Computed values

Within r2SCAN with hybrid band edges, a GaN channel with an a-Al0.6B0.4O0.91N0.39 dielectric (remark: a learned potential made the glass) is found to have a valence band offset Ev(GaN) − Ev(Al0.6B0.4O0.91N0.39) of 0.189 eV.

GdScRuB6 [Pbam] was studied in DFT (r2SCAN), where its crystallographic density Dx equals 6.70 g/cc, its energy relative to competing phases equals -66 meV per atom, its atomization energy per atom equals 6.54 eV per atom and its density of states at the Fermi energy equals 0.10 per eV per atom.

Mobile holes (h⁺) in Ca2Ga2SiO6(OH)2 [I-42m] was studied in r2SCAN with spin–orbit coupling (remark: The holes are so heavy that they may hop rather than move in bands, which the calculation assumes), where its (S²σ/τ)_max at T = 300 K equals 7.0 ×10¹⁰ W/(m K² s), its (S²σ/τ)_max at T = 600 K equals 5.5 ×10¹⁰ W/(m K² s) and its (S²σ/τ)_max at T = 900 K equals 4.8 ×10¹⁰ W/(m K² s).

Sr2Zr3O8 [C2/m] was studied in DFT (r2SCAN), where its r.m.s. amplitude of vibration of strontium parallel to the a axis at 298 K equals 0.077 Å, its square root of the b-axis mean-square displacement of Sr at 298 K equals 0.081 Å, its root mean square atomic displacement (Sr, ∥ c, 298 K) equals 0.087 Å, its r.m.s. amplitude of vibration of zirconium parallel to the a axis at 298 K equals 0.079 Å, its square root of the b-axis mean-square displacement of Zr at 298 K equals 0.067 Å and its root mean square atomic displacement (Zr, ∥ c, 298 K) equals 0.066 Å.